Simulation summary

| formula | space group | method | remark | formation energy from the elements [eV per atom] | observed |
|---|---|---|---|---|---|
| TlOs(SO$_4$)$_2$ | C2/m | r²SCAN | - | -1.19 | - |
| NbI$_2$ (niobium diiodide) | I4/mmm | r2SCAN+rVV10 | - | -0.53 | - |
| Cs$_3$ScF$_6$ (cesium hexafluoroscandate) | R$\bar{3}$c | r²SCAN | - | -3.54 | - |
| Co$_3$Pd | Pm$\bar{3}$m | r²SCAN | - | 0.05 | - |
| K3Ba | Fm-3m | r2SCAN+D4 | doubtful: it includes the strain energy of another functional's geometry | 0.15 | - |
| Cr$_2$W$_2$N$_5$ | I4/mmm | r²SCAN | - | -0.57 | - |
| ordered RuGe$_{0.5}$Si$_{0.5}$ | P4/mmm | MACE-MPA-0 (machine-learned potential) | - | -0.44 | - |
| alpha-PbO2 | Pbcn | HSE06 | - | -0.74 | formation enthalpy = -265.95 kJ/mol, or -0.9188 eV/atom (α (columbite type)) |
| rock-salt gallium telluride | - | r2SCAN+rVV10 | - | -0.23 | GaTe (C2/m): formation enthalpy = -78 kJ/mol (298 K, calorimetry) |
| K2W3Mo3Se6 | Pm | r²SCAN | - | -0.74 | - |
| Th$_2$Mo$_2$C$_3$ | C2/m | r²SCAN | - | -0.34 | - |
| L12 Pt3Ag | Pm-3m | GGA-PBEsol | - | 0.03 | - |